Simulation summary

With WC, we obtain for Al3GaHf2 [#166] a unit cell volume (hexagonal axes, 18 atoms) of 303.9 Å³ and a volume per atom of 16.88 Å³.